DFT results

Task: estimate the DFT-r2SCAN result for LiCdRuF₆ (space group P3̄1c).
Answer: Ru atomic magnetic moment μ(Ru) 0.65 μ_B

Q: What does r²SCAN+U+rVV10 give for C12H20N2NiO12 (space group P-1)?
A: The Ni atomic magnetic moment μ(Ni) is 1.74 μ_B.

Q: What does DFT-r2SCAN give for ScMg₂Zn₃ (space group P4/mmm)?
A: The Sc atomic magnetic moment μ(Sc) is 0.22 μ_B.

Task: estimate the r²SCAN+U result for Tl₃CeBr₆ (space group P2₁/c).
Answer: Ce atomic magnetic moment μ(Ce) 1.01 μ_B

Task: estimate the DFT-r2SCAN result for K₃GdTe₂O₉ (space group P6₃/mmc).
Answer: Gd atomic magnetic moment μ(Gd) 6.84 μ_B

Task: estimate the r²SCAN+U result for WSi₂O₆ (space group C2/c).
Answer: W atomic magnetic moment μ(W) 0.91 μ_B

Q: What does r²SCAN+rVV10 give for K3ScU2Se6 (space group C2/m)?
A: The Sc atomic magnetic moment μ(Sc) is 0.11 μ_B and the U atomic magnetic moment μ(U) is 2.63 μ_B.

Q: What does DFT-r2SCAN give for Mn₆CoRh (space group P4/mmm)?
A: The Co atomic magnetic moment μ(Co) is 1.46 μ_B and the Rh atomic magnetic moment μ(Rh) is 0.30 μ_B.

Q: What does r²SCAN+rVV10 give for BaRhS₂ (space group Cmcm)?
A: The Rh atomic magnetic moment μ(Rh) is 0.19 μ_B and the S atomic magnetic moment μ(S) is 0.04 μ_B.

Q: What does DFT-r2SCAN give for LaCo₃B (space group Imma)?
A: The La atomic magnetic moment μ(La) is -0.15 μ_B and the B atomic magnetic moment μ(B) is -0.06 μ_B.

Task: estimate the DFT-r2SCAN result for KNa₂IrO₄ (space group I4̄).
Answer: Ir atomic magnetic moment μ(Ir) 0.67 μ_B and O atomic magnetic moment μ(O) 0.21 μ_B

Q: What does r²SCAN+rVV10 give for C₂₆H₂₄CoN₂O₁₂ (space group P1̄)?
A: The Co atomic magnetic moment μ(Co) is 2.59 μ_B.

Q: What does r²SCAN+U give for Cu₂CoMn₃(PO₄)₆ (space group P1)?
A: The Co atomic magnetic moment μ(Co) is 3.04 μ_B.

Q: What does r²SCAN+U+rVV10 give for V₃SI₃Br₄ (space group Cm)?
A: The S atomic magnetic moment μ(S) is -0.08 μ_B.

Task: estimate the r²SCAN+U result for K₄CuNi₃F₁₂ (space group Im3̄m).
Answer: Cu atomic magnetic moment μ(Cu) -0.77 μ_B

Q: What does DFT-r2SCAN give for NbMnGe (space group P4/nmm)?
A: The Nb atomic magnetic moment μ(Nb) is -0.11 μ_B, the Mn atomic magnetic moment μ(Mn) is 2.53 μ_B and the Ge atomic magnetic moment μ(Ge) is -0.05 μ_B.

Task: estimate the DFT-r2SCAN result for Ni₂IrCu (space group Cmmm).
Answer: Ni atomic magnetic moment μ(Ni) 0.51 μ_B, Ir atomic magnetic moment μ(Ir) 0.33 μ_B and Cu atomic magnetic moment μ(Cu) 0.04 μ_B

Task: estimate the DFT-r2SCAN result for hexagonal manganese antimonide.
Answer: Mn atomic magnetic moment μ(Mn) 3.88 μ_B and Sb atomic magnetic moment μ(Sb) -0.17 μ_B
In experiments on it, the ordered moment is 3.3 μB (NiAs type, powder, for Mn, 293 K, magnetic form factor extrapolated to zero scattering vector, neutron diffraction) and the ordered moment is 0.3 μB (for Sb, induced, antiparallel to Mn moment, neutron diffraction).

Q: What does r²SCAN+U give for NiPaF₆ (space group Fm3̄m)?
A: The Ni atomic magnetic moment μ(Ni) is 1.76 μ_B and the Pa atomic magnetic moment μ(Pa) is 0.81 μ_B.

Q: What does r²SCAN+rVV10 give for Cu2MnAlTe4 (space group I-42m)?
A: The Cu atomic magnetic moment μ(Cu) is -0.11 μ_B, the Mn atomic magnetic moment μ(Mn) is 4.21 μ_B and the Te atomic magnetic moment μ(Te) is -0.06 μ_B.

Task: estimate the r²SCAN+rVV10 result for TlGdP₂S₆ (space group P2₁).
Answer: Gd atomic magnetic moment μ(Gd) 7.00 μ_B

Task: estimate the DFT-r2SCAN result for ZrNb₂Fe₉ (space group R3̄m).
Answer: Zr atomic magnetic moment μ(Zr) -0.51 μ_B and Nb atomic magnetic moment μ(Nb) -0.70 μ_B

Q: What does r²SCAN+U give for CaFeV(P₂O₇)₂ (space group P1)?
A: The Fe atomic magnetic moment μ(Fe) is 4.04 μ_B and the V atomic magnetic moment μ(V) is -1.54 μ_B.

Task: estimate the r²SCAN+U result for Ni₅CrO₄(BO₃)₂ (space group Pmc2₁).
Answer: Cr atomic magnetic moment μ(Cr) 2.42 μ_B

Task: estimate the r²SCAN+U result for Na₃CeI₄Br₂ (space group C2).
Answer: Ce atomic magnetic moment μ(Ce) 1.02 μ_B

Task: estimate the DFT-r2SCAN result for Sc₃CoNi₂ (space group P4/mmm).
Answer: Co atomic magnetic moment μ(Co) 1.32 μ_B and Ni atomic magnetic moment μ(Ni) 0.22 μ_B

Q: What does r²SCAN+rVV10 give for La₄FeCl₅ (space group C2/m)?
A: The Fe atomic magnetic moment μ(Fe) is 1.18 μ_B.

Q: What does DFT-r2SCAN give for Ti4VCo5 (space group P4/mmm)?
A: The V atomic magnetic moment μ(V) is 0.74 μ_B.

Q: What does r²SCAN+U give for Cr(BF₄)₂ (space group C2/c)?
A: The Cr atomic magnetic moment μ(Cr) is 3.20 μ_B.

Q: What does DFT-r2SCAN give for Li2PaGeSe4 (space group P2/m)?
A: The Pa atomic magnetic moment μ(Pa) is 0.81 μ_B.

Q: What does DFT-r2SCAN give for La₉InSn₂ (space group P4/mmm)?
A: The In atomic magnetic moment μ(In) is -0.04 μ_B.